Simulation summary

According to HSE06 with spin–orbit coupling, the InₓAl₁₋ₓSb (x = 0.0625)–HgₓCd₁₋ₓSe (x = 0.4375) heterointerface, coherently strained to (110)-oriented GaSb has a VBO (In₀.₀₆₂₅Al₀.₉₃₇₅Sb − Hg₀.₄₃₇₅Cd₀.₅₆₂₅Se) of 0.827 eV, a computed energy gap of In₀.₀₆₂₅Al₀.₉₃₇₅Sb of 1.340 eV and a computed energy gap of Hg₀.₄₃₇₅Cd₀.₅₆₂₅Se of 0.612 eV.